Calculated properties

PBEsol gives VNb$_3$ (P4/mmm) a N(E) within ~0.2 eV of E$_F$ of 1.640 states/eV per atom, a mean Fermi velocity ⟨v$_F$⟩ of 4.137 10⁵ m/s, a directionally averaged bare plasma frequency of 8.113 eV, an in-plane Drude plasma frequency of 8.058 eV, a bare c-axis plasma frequency ω$_p$,c of 8.222 eV and an orientationally averaged ρλ figure of merit of 4.040 10⁻¹⁶ Ω m².

MVS gives CoNi$_2$Zn (P4mm) a N(E) within ~0.2 eV of E$_F$ of 0.863 states/eV per atom, a mean Fermi velocity ⟨v$_F$⟩ of 2.773 10⁵ m/s, a spin polarization near the Fermi level of -67.60 % and a largest local spin magnetic moment μ$_{spin}$ of 1.764 μB.

HSE06 gives hexagonal close-packed Rb a N(E) within ~0.2 eV of E$_F$ of 0.790 states/eV per atom and a mean Fermi velocity ⟨v$_F$⟩ of 8.424 10⁵ m/s.

HSE06 predicts that CaMgAuAl (Cmc2$_1$) has a N(E) within ~0.2 eV of E$_F$ of 0.374 states/eV per atom.

r2SCAN gives the (10$\bar{1}$1) facet of CaPt$_6$B$_2$ (P6/mmm) (thickness t = 7.2 Å) a N(E) within ~0.2 eV of E$_F$ of 0.569 states/eV per atom.

r2SCAN-L predicts that Ag$_2$CuInS$_4$ (I$\bar{4}$2m) ((001)-plane biaxial strain: +1.6%, cell clamped out of plane) (remark: doubtful: the average over energy may be far from the value at the Fermi level itself, and can even change the other way) has a N(E) within ~0.2 eV of E$_F$ of 0.771 states/eV per atom.

LDA predicts that Fe$_2$AlSi (P4/mmm) ((100)-plane biaxial strain: -3.6%, cell clamped out of plane) has a N(E) within ~0.2 eV of E$_F$ of 0.746 states/eV per atom, a mean Fermi velocity ⟨v$_F$⟩ of 3.192 10⁵ m/s, a strain-induced change in total energy of 51.46 meV atom⁻¹ and an average in-plane stress (tensile positive) of -24.11 GPa.

r2SCAN gives the (010) facet of SrCa$_5$Zn$_6$ (Cmmm) (thickness t = 7.8 Å) a N(E) within ~0.2 eV of E$_F$ of 0.806 states/eV per atom.

MS-PBEl gives ScCu$_2$In (Fm$\bar{3}$m) (with the lattice vectors of GdCu$_2$In) a N(E) within ~0.2 eV of E$_F$ of 0.402 states/eV per atom and a mean Fermi velocity ⟨v$_F$⟩ of 6.150 10⁵ m/s.

r2SCAN predicts that YCo3Ni2 (P6/mmm) (spins parallel) has a N(E) within ~0.2 eV of E$_F$ of 0.887 states/eV per atom, a spin polarization near the Fermi level of -66.71 % and a largest local spin magnetic moment μ$_{spin}$ of 1.867 μB.

PBEsol predicts that In$_4$SbSe$_3$ (I4/mmm) (+1% (001) biaxial strain) has a N(E) within ~0.2 eV of E$_F$ of 0.361 states/eV per atom, a strain-induced change in total energy of 1.769 meV atom⁻¹ and an average in-plane stress (tensile positive) of 1.178 GPa.

HSE06 predicts that CaLa3 (P-6m2) (on the lattice of CaY3) has a N(E) within ~0.2 eV of E$_F$ of 1.259 states/eV per atom.

r2SCAN+SOC gives the (11$\bar{2}$0) facet of BaHfAs$_2$ (R$\bar{3}$m) (thickness t = 6.0 Å) a N(E) within ~0.2 eV of E$_F$ of 0.526 states/eV per atom.

MS-B86bl gives Sr$_2$Mn$_2$CP$_2$ (C2/m) (remark: doubtful: the average over energy may be far from the value at the Fermi level itself, and can even change the other way) a N(E) within ~0.2 eV of E$_F$ of 0.630 states/eV per atom.

r2SCAN gives TiVN (P4/nmm) a N(E) within ~0.2 eV of E$_F$ of 0.449 states/eV per atom.

rev-vdW-DF2 gives the (100) facet of BaGa$_2$Si$_2$ (Cmcm) (thickness t = 8.5 Å) a N(E) within ~0.2 eV of E$_F$ of 0.251 states/eV per atom.

LDA predicts that Rh$_7$Au (Fm$\bar{3}$m) has a N(E) within ~0.2 eV of E$_F$ of 1.526 states/eV per atom, a Hill-averaged shear modulus G$_H$ of 140.3 GPa, an aggregate Young's modulus Y (VRH) of 363.9 GPa, a C$_{11}$ of 429.6 GPa, a C$_{12}$ of 233.1 GPa and a C$_{44}$ of 178.1 GPa.

MS2 gives Ti$_3$Pt (Pm$\bar{3}$n) (+2% (111) biaxial strain) a N(E) within ~0.2 eV of E$_F$ of 1.196 states/eV per atom.

PBEsol+SOC predicts that UIr$_2$Ge$_2$ (I4/mmm) ((001)-plane biaxial strain: +3%, cell clamped out of plane) (remark: not the ground state; doubtful) has a N(E) within ~0.2 eV of E$_F$ of 1.499 states/eV per atom, a largest local spin magnetic moment μ$_{spin}$ of 1.624 μB and a maximum absolute site-resolved orbital moment m$_{orb}$ of 2.764 μB.

OFR2 predicts that Mg5Bi (P-62m) (remark: doubtful) has a N(E) within ~0.2 eV of E$_F$ of 0.517 states/eV per atom.

HSE06 gives MnCo$_2$Sn$_3$ (Cmmm) (remark: doubtful: it relaxed to a cell whose proportions differ from the given one's by over 8%) a N(E) within ~0.2 eV of E$_F$ of 0.272 states/eV per atom, a spin polarization near the Fermi level of 23.81 % and a largest local spin magnetic moment μ$_{spin}$ of 4.038 μB.

PBEsol gives L10 FePt (P4/mmm) a N(E) within ~0.2 eV of E$_F$ of 0.642 states/eV per atom, a mean Fermi velocity ⟨v$_F$⟩ of 5.045 10⁵ m/s, a spin polarization near the Fermi level of -35.64 %, a Hill-averaged shear modulus G$_H$ of 109.2 GPa, an aggregate Young's modulus Y (VRH) of 283.3 GPa and a C$_{11}$ of 437.7 GPa.

HSE12s predicts that MnPdP (P$\bar{6}$2m) (up-up-down spin configuration) has a N(E) within ~0.2 eV of E$_F$ of 0.364 states/eV per atom, a spin polarization near the Fermi level of 11.16 % and a largest local spin magnetic moment μ$_{spin}$ of 4.134 μB.

HSE06 predicts that Sc$_3$Te$_2$Se (P$\bar{3}$m1) (-4.5% axial strain in the [0001] direction) has a N(E) within ~0.2 eV of E$_F$ of 0.529 states/eV per atom, a strain-induced change in total energy of 9.403 meV atom⁻¹ and a stress along the uniaxial loading direction (positive for tension) of -2.942 GPa.